First-principles data

| compound | symmetry | method | result |
|---|---|---|---|
| cubic perovskite LaCuO₃ | - | HSE06 hybrid DFT | volume of the unit cell 56.30 Å³; number of formula units Z 1 |
| Cs₃I₂Cl | P-3m1, no. 164 | r²SCAN+rVV10 | unit cell volume 304.9 Å³; number of atoms in the cell 6 |
| ZnMoO₄ (zinc molybdenum oxide) | P6₃mc, no. 186 | r2SCAN meta-GGA | volume of the unit cell 305.8 Å³; number of formula units Z 2; volume per atom 25.48 Å³ |
| intermetallic Co₅Ni₃Al₁₈ | Cm, no. 8 | DFT (PBE) | cell volume V (52 atoms) 723.3 Å³; volume per atom 13.91 Å³ |
| PON | Ima2, no. 46 | r²SCAN+rVV10 | volume of the conventional unit cell (Z = 8) 357.4 Å³; volume per atom 14.89 Å³ |
| intermetallic YTiNi | P4/nmm, no. 129 | r2SCAN meta-GGA | volume of the unit cell 116.6 Å³; number of atoms in the cell 6 |
| Ni2InAs | Pmn21 | DFT-LDA | unit cell volume (Z = 2) 113.8 Å³ |
| VTaCTe₂ | P3m1, no. 156 | r²SCAN+rVV10 | volume of the conventional unit cell 92.95 Å³; number of atoms in the cell 5 |
| Hf₂PbN (hafnium lead nitride) | P6₃/mmc, no. 194 | DFT-LDA | unit cell volume 131.7 Å³; number of atoms in the cell 8; volume per atom 16.46 Å³ |
| V₃O₄F₂ | Pmn2₁, no. 31 | r²SCAN+U | conventional cell volume 189.7 Å³; number of atoms in the cell 18 |
| TiSiC₂ | P-4m2, no. 115 | DFT (PBEsol) | unit cell volume (4 atoms) 46.53 Å³; volume per atom 11.63 Å³ |
| intermetallic V₈Au | I4/mmm, no. 139 | r²SCAN+D3(BJ)-ATM | volume of the conventional unit cell 243.4 Å³; number of atoms in the cell 18 |